| crystal | symmetry | system | method | remark | result |
|---|---|---|---|---|---|
| LaIn$_2$BiTe$_4$ | #10 | (001) plane strained biaxially by +3.6% | LDA | without LO-TO splitting | top optical phonon 130 cm⁻¹ |
| VP$_2$O$_7$ | #4 | P 2p3/2 core level | r2SCAN+U | - | binding energy from the valence band top 133.71 eV |
| B-V$_2$O$_5$ | - | holes | r2SCAN with spin–orbit coupling | - | highest power factor over relaxation time (300 K) 9.3 ×10¹⁰ W/(m K² s); highest power factor over relaxation time (600 K) 25 ×10¹⁰ W/(m K² s); highest power factor over relaxation time (900 K) 40 ×10¹⁰ W/(m K² s) |
| CaPb$_4$S$_5$ | #87 | - | r2SCAN | - | onset of strong absorption (10 per μm) 2.159 eV; reflectance at 589 nm 36.43 %; refractive index at 589 nm 3.998; extinction coefficient at 589 nm 0.419; refractive index at 193 nm 1.365; extinction coefficient at 193 nm 1.819 |
| Ti$_2$NiOsSb$_2$ | #122 | 121Sb Mössbauer effect | r2SCAN | - | isomer shift against InSb (Sb) 2.87 mm/s; quadrupole coupling (Sb) -1.19 mm/s; field gradient Vzz (Sb) 2.72 ×10²¹ V/m²; field gradient's asymmetry (Sb) 0.63 |
| BiMgF$_6$ | #163 | - | r2SCAN | - | hole mass (in the ab plane) 10 m_e; hole mass (along c) 17 m_e |
| SrCa$_3$Ti$_4$O$_{12}$ | #6 | - | r2SCAN | without LO-TO splitting | top optical phonon 819 cm⁻¹ |
| Cu$_5$Ga$_4$ | #2 | - | r2SCAN | - | energy of formation -0.02 eV per atom |
| CuC$_2$N$_3$ | #63 | - | r2SCAN with independent particles and HSE06's gap, at long wavelengths | - | long-wave birefringence by independent particles 0.898; long-wave refractive index by independent particles 2.02 |
| Ta$_5$MnFe$_4$ | #123 | - | r2SCAN | - | field gradient Vzz (Mn) -0.22 ×10²¹ V/m²; field gradient's asymmetry (Mn) 0.00; quadrupole coupling size (Mn) 1.79 MHz; highest NQR line (Mn) 0.537 MHz |
| CrMnPd$_4$Ga$_2$ | #123 | - | r2SCAN | - | computed band gap 0.00 eV |
| MgHgMn$_2$Te$_4$ | #160 | - | r2SCAN | not the ground state | elastic constant C44 11.44 GPa; largest spin moment on one atom 4.617 μB; Poisson's ratio (Hill average) 0.354; longitudinal speed of sound in a polycrystal 3.322 km/s; transverse speed of sound in a polycrystal 1.581 km/s; elastic Debye temperature 164.3 K |
| LiAgPuO$_4$ | #74 | - | r2SCAN+U | - | magnetisation 0.24 T |
| Y$_6$SeO$_{12}$ | #148 | Nd$_\text{Y}$, host decomposition products as atomic reservoirs | r2SCAN with HSE06 band edges | further charges may be stable | formation energy with Fermi level at valence band top (charge 0) 0.60 eV |
| BaZrTeO6 | P-31c | - | r2SCAN | - | volume 16.2 Å³ per atom |
| V$_3$Mo$_3$Sn$_2$ | #155 | - | PBEsol | - | energy of formation -0.13 eV per atom |
| HfSSe | P3m1 | +1% biaxial strain in the (0001) plane | PET-OMAD-S+D3(BJ) (machine-learned potential) | - | energy relative to the unstrained cell 1.837 meV/atom; mean in-plane stress, positive in tension 1.366 GPa |
| LaUMoO$_6$ | #163 | - | r2SCAN+U | - | sizes of spin moments (with spin-orbit coupling, Mo) 1.67 μB |
| MnSb$_2$O$_6$ | #150 | - | r2SCAN+U | - | shear modulus 71.2 GPa; Young's modulus 186 GPa; Poisson ratio 0.31; density 6.13 g/cm³; hydrostatic bulk modulus 156 GPa; universal anisotropy index 0.17 |
| Fe$_2$Co$_3$Ni | #65 | - | r2SCAN | metallic, and in good metals electrons carry most of the heat | bulk over shear modulus 2.06; longitudinal sound speed 6.22 km/s; transverse sound speed 3.38 km/s; mean sound speed 3.77 km/s; Debye temperature 502 K; minimum lattice thermal conductivity 1.4 W/(m K) |
| Ti$_5$Nb$_2$Rh | #42 | - | r2SCAN | - | absorption of a small sphere in water (400 to 700 nm) 13 μm²/μm³; absorption of a small sphere in water (700 to 1350 nm) 4.2 μm²/μm³ |
| SrMg$_{10}$Zn$_2$ | #69 | - | r2SCAN | - | elastic constant (C44) 38.5 GPa; elastic constant (C55) 26.2 GPa; elastic constant (C66) 21.5 GPa |
| MoFe$_2$Pt | #119 | - | r2SCAN | - | net moment 0.97 μB per atom |
| In$_3$Ga$_2$Sb$_5$ | #119 | - | r2SCAN | - | lowest optical phonon at the zone centre (negative if imaginary) 36.58 cm⁻¹; mean lattice thermal conductivity at 300 K 11.55 W/(m K); lattice thermal conductivity across the c axis at 300 K 13.01 W/(m K); mean lattice thermal conductivity at 300 K with a single isotope of each element 11.65 W/(m K) |
| α-PbO2-type GeO2 | Pbcn | Cl on O's site | HSE06 | - | transition level above valence band (+1/0) 3.96 eV; transition level below conduction band (+1/0) 0.02 eV |
| InB$_3$P$_4$ | #8 | - | LDA | - | density of states within about 0.2 eV of the Fermi level 0.065 states/eV per atom |
| Mg$_2$GaPN$_4$ | #31 | Ga$_\text{i}$ | r2SCAN with HSE06 band edges | further charges may be stable | unpaired electrons (charge +3) 0.00; unpaired electrons (charge +2) 1; unpaired electrons (charge +1) 0.00 |
| Ca$_2$Ni$_3$CuSb$_4$ | #115 | - | r2SCAN | - | volume 20.1 Å³ per atom |
| CsFe$_3$(SeO$_3$)$_2$F$_6$ | #164 | (10$\bar{1}$2)-oriented surface, outermost layer F, subsurface O, from the bulk band edges | r2SCAN+U | - | surface ionization energy 7.94 eV |
| Cs$_2$ReBr$_4$Cl$_2$ | #12 | - | r2SCAN+rVV10 | - | energy above hull 35 meV/atom; cohesive energy 3.40 eV/atom; density 4.87 g/cm³; formation energy with spin-orbit coupling -1.380 eV/atom |
| Zr$_3$SiO$_8$ | #121 | (001)-oriented surface, outermost layer 2 O, subsurface ZrSi, from the bulk band edges | r2SCAN | - | surface ionization energy 7.90 eV |
| KNbOBr$_2$Cl$_2$ | #5 | - | r2SCAN+rVV10 | - | electron mass within layers 1.8 m_e; electron density of states mass 4.2 m_e; effective density of conduction states at 300 K 2.2e+20 per cm³; distance to the next conduction band 0.59 eV; hole mass 2.6 m_e; hole mass within layers 2.2 m_e |